compound & space group & theory & result \\
\hline
Cu8Ga2Si & C2/m & r2SCAN & elastic constant (C46) 3.3 GPa \\
monoclinic ordered Ba₃PI₁.₅Br₀.₅ & #12 & r2SCAN+rVV10 & elastic constant (C11) 51.7 GPa; elastic constant (C12) 16.2 GPa; elastic constant (C13) 24.4 GPa; elastic constant (C22) 51.6 GPa; elastic constant (C23) 24.2 GPa; elastic constant (C33) 41.6 GPa \\